Calculated properties

r²SCAN predicts that Sr2HfReO6 [I4/m, No. 87] has a magnetic moment per formula unit of 0.00 μB. PBE+U predicts that NaMnZrO4 [Imma, No. 74] has a total magnetic moment of 0.00 μB per formula unit. r²SCAN predicts that ScGe4Te2 [R-3m, No. 166] has a magnetic moment of 0.00 μB/formula unit. r2SCAN-L gives FeIr5In4 [P4/mmm, No. 123] (remark: other calculations of this phase find no net moment) a net moment per formula unit of 4.08 μB. r2SCAN+rVV10 gives LiMgLa2Co2Si4 [C222, No. 21] (remark: another spin order may be lower) a magnetic moment of 3.11 μB/formula unit. r2SCAN+U gives Ac4MgCr3O12 [P-1] a magnetic moment of 2.0 μB/formula unit. PBE0 predicts that BaPb2F6 [P-6, No. 174] has a total spin moment per formula unit of 0.00 μB. r²SCAN gives KCrO2Cl2 [P-1, No. 2] a total magnetic moment per formula unit of 1.00 μB. r2SCAN+rVV10 predicts that InSn2Bi [Pmmn, No. 59] has a net magnetic moment of 0.00 μB/formula unit. r²SCAN gives CaSnN2 [R-3m] a magnetic moment of 0.00 μB/formula unit. r²SCAN gives Ca2HfO4 [Pbca, No. 61] a total spin moment of 0.00 μB/formula unit. r2SCAN+rVV10 predicts that Os3C4O4Br8 [P1] (remark: the magnetic order is undecided) has a net moment per formula unit of 2.00 μB. r²SCAN predicts that GdGaO3 [Pnma] has a net magnetic moment of 0.00 μB/formula unit. r²SCAN predicts that KY2AgO4 [P-3m1, No. 164] has a magnetic moment per formula unit of 0.00 μB. r²SCAN predicts that yttrium fluoroselenide (YSeF) [P4/nmm, No. 129] has a magnetic moment per formula unit of 0.00 μB. LDA+SOC gives Co4NiCu3 [R-3m, No. 166] (remark: another spin order may be lower) a total spin moment of 6.25 μB/formula unit. r2SCAN+rVV10 gives Sc2HfN3 [P-3m1, No. 164] a magnetic moment per formula unit of 0.00 μB. r²SCAN gives Cd2P3I [C2/c, No. 15] a total magnetic moment of 0.00 μB per formula unit. BLYP gives CuCr4VS8 [F-43m, No. 216] (remark: not the ground state) a net moment of 10.00 μB/formula unit. r²SCAN gives Sr2Mn3Bi2O2 [I4/mmm, No. 139] a magnetic moment of 0.00 μB/formula unit. rev-vdW-DF2 gives SiBrF3 [R3m, No. 160] a total magnetic moment of 0.00 μB per formula unit. HSE06 gives vanadium monoxide (VO) [Cmcm, No. 63] a total magnetic moment of 0.00 μB per formula unit. r²SCAN predicts that platinum(III) oxide (Pt2O3) [P-1, No. 2] (remark: the magnetic order is undecided) has a total spin moment of 0.14 μB per formula unit. r2SCAN+U+rVV10 gives FeThI5Br [P1, No. 1] a net magnetic moment of 0.00 μB per formula unit. HSE06 gives La2AlBN4 [I-4, No. 82] a magnetic moment of 0.00 μB/formula unit. PBE gives TaPtZn [P6_3/mmc, No. 194] a net magnetic moment of 0.00 μB/formula unit. r²SCAN gives Cu3Au7 [C2/m] a magnetic moment of 0.00 μB/formula unit. r²SCAN predicts that SrNi4O7 [C2/c, No. 15] has a total magnetic moment of 0.00 μB/formula unit. r2SCAN+rVV10 predicts that K4Pu3ZrTe8 [R-3m, No. 166] has a net moment of 16.0 μB/formula unit. r²SCAN gives Tb5AsSe5 [C2/m, No. 12] (remark: 4f moments left out) a magnetic moment of 0.00 μB/formula unit. r²SCAN gives Rb2Hf2O5 [C2/m, No. 12] a magnetic moment of 0.00 μB/formula unit. optPBE-vdW gives GdMn2Si2 [I4/mmm, No. 139] (remark: another spin order may be lower) a net moment per formula unit of 10.29 μB.